First-principles data

GGA-PBEsol run on L12 TaRh3 (Pm-3m) finished: cell volume = 56.89 Å³, number of atoms in the cell = 4, volume per atom = 14.22 Å³
r²SCAN run on Cd4HgS3Te3Zn (Cm, No. 8) finished: unit cell volume (Z = 2) = 695.6 Å³
revTPSS run on fcc Ta finished: volume of the unit cell (4 atoms) = 73.27 Å³
WC run on wurtzite ZnTe (P63mc) finished: unit cell volume = 111.1 Å³, number of formula units Z = 2
r²SCAN run on Ba2O6TaTh (I4/m, No. 87) finished: unit cell volume (20 atoms) = 321.6 Å³
r²SCAN run on AgRb3Te2 (R-3c, No. 167) finished: unit cell volume (hexagonal axes) = 1701 Å³, number of atoms in the cell = 36
PET-OMat-S+D3(BJ) (machine-learned potential) run on CdHgSTe (P3m1, No. 156) finished: unit cell volume = 120.8 Å³, number of formula units Z = 1
PET-OMat-S+D3(BJ) (machine-learned potential) run on BaCl6Pd (R-3m, No. 166) finished: unit cell volume (hexagonal axes) = 605.2 Å³, number of formula units Z = 3, volume per atom = 25.22 Å³
HSE06 run on MgY2 (I4/mmm) finished: cell volume V = 179.0 Å³, number of atoms in the cell = 6, volume per atom = 29.83 Å³
GGA-PBEsol run on NaLiS2 (P63/mmc) finished: unit cell volume = 152.6 Å³, number of formula units Z = 2
revTPSS run on Ca2Sn3O8 (C2/m) finished: unit cell volume = 366.3 Å³, number of atoms in the cell = 26
r²SCAN run on Ba4OTe3 (Pm-3m, No. 221) finished: unit cell volume = 319.1 Å³, number of atoms in the cell = 8